First-principles data

Within PBE+D4, HgMgS$_{2}$ (P3m1, trigonal) is found to have a cell volume V of 96.49 Å³ and a number of formula units Z of 1.
Ti$_{6}$Ga$_{2}$C (P$\bar{6}$2m, hexagonal) was studied in r2SCAN, where its volume of the conventional unit cell (Z = 1) equals 132.6 Å³.
Within PBEsol, Na$_{2}$Hf$_{3}$Cl$_{8}$ (R$\bar{3}$m, rhombohedral) is found to have a volume of the conventional unit cell (hexagonal axes) of 828.5 Å³ and a number of atoms in the cell of 39.
Na$_{2}$Li$_{2}$BaP$_{2}$ (R$\bar{3}$m, rhombohedral) was studied in PET-OMAD-S (machine-learned potential), where its unit cell volume (hexagonal axes) equals 460.8 Å³, its number of formula units Z equals 3 and its volume per atom equals 21.94 Å³.
Within PBEsol, Mn$_{3}$ReAl$_{2}$ (Amm2, orthorhombic) (remark: doubtful: it relaxed to a cell whose proportions differ from the given one's by over 8%) is found to have a unit-cell volume (12 atoms) of 144.3 Å³.
W$_{5}$MoNi$_{2}$ (P$\bar{4}$m2, tetragonal) was studied in PET-OMat-S (machine-learned potential), where its unit cell volume equals 119.0 Å³, its number of formula units Z equals 1 and its volume per atom equals 14.87 Å³.
Within r2SCAN, Nb$_{3}$Si$_{2}$ (P4/mbm, tetragonal) is found to have a unit cell volume of 158.8 Å³ and a number of atoms in the cell of 10.
Within PBEsol, Hf$_{2}$N$_{2}$Se (P$\bar{3}$m1, trigonal) is found to have a unit cell volume of 73.05 Å³ and a number of formula units Z of 1.
Within r2SCAN, SrEuCl2F2 (P4/nmm) is found to have a conventional cell volume of 235.3 Å³ and a number of formula units Z of 2.
Within r2SCAN, La$_{3}$Co$_{3}$Cu (Cmcm, orthorhombic) is found to have a cell volume V (28 atoms) of 584.9 Å³.
KMnHS (Cc, monoclinic) was studied in r2SCAN+rVV10, where its unit cell volume equals 322.1 Å³ and its number of formula units Z equals 4.
Within r2SCAN, kesterite-type Cu$_{2}$ZnSnS$_{4}$ is found to have a volume of the conventional unit cell (16 atoms) of 317.0 Å³.